First-principles data

When Ni5SbTe2 (I4/mmm, #139) is calculated with r²SCAN+rVV10, the volume of the unit cell (Z = 2) is 270.1 Å³.
When Na12Zn4As3 (R3m) is calculated with GGA-PBE, the volume of the unit cell (hexagonal axes) is 1367 Å³ and the number of formula units Z is 3.
When TiAu2Ga (Fm-3m, #225) is calculated with DFT-LDA, the volume of the unit cell (Z = 4) is 255.0 Å³.
When WRuCoAl (Pmmm, #47) is calculated with DFT-LDA, the volume of the unit cell is 52.10 Å³ and the number of formula units Z is 1.
We ran r²SCAN on BaNd2MnSeS4 (Pnma, #62) and found that its volume of the unit cell is 922.0 Å³ and its number of atoms in the cell is 36.
We ran HSE on RbLaReTcO6 (C2/m, #12) and found that its volume of the unit cell (Z = 4) is 503.2 Å³ and its volume per atom is 12.58 Å³.
We ran PBE+D3(BJ) on TiSnSe4 (P2/m, #10) and found that its volume of the unit cell is 140.4 Å³, its number of atoms in the cell is 6 and its volume per atom is 23.41 Å³.
When Ba6Os2N6O (R-3) is calculated with HISS (remark: doubtful: the cell isn't fully relaxed), the volume of the unit cell (hexagonal axes, 45 atoms) is 967.7 Å³.
When Sr2MgRhZn6 (R-3m, #166) is calculated with r²SCAN, the volume of the unit cell (hexagonal axes) is 1298 Å³ and the number of formula units Z is 6.
When SrInF5 (C2/c, #15) is calculated with r²SCAN, the volume of the unit cell (Z = 4) is 356.7 Å³ and the volume per atom is 12.74 Å³.
We ran r²SCAN on Li2ScNpSe4 (P2/m, #10) and found that its volume of the unit cell (8 atoms) is 181.4 Å³.
When Mg3WRh4 (I4/mmm, #139) is calculated with GGA-PBEsol, the volume of the unit cell is 233.0 Å³ and the number of formula units Z is 2.